{"compound": "antiperovskite BiSr3N", "method": "r²SCAN+rVV10", "unit cell volume (Z = 1) [Å³]": 140.5}
{"compound": "NbIrCu4", "space_group": "F-43m", "method": "DFT-PBEsol", "unit cell volume (Z = 4) [Å³]": 299.3}
{"compound": "CsCl-type AgY", "method": "SCAN", "unit cell volume (2 atoms) [Å³]": 46.94}
{"compound": "orthorhombic CuLaTe2", "space_group": "Pnma, #62", "method": "DFT-r2SCAN", "unit cell volume [Å³]": 510.4, "number of formula units Z": 4}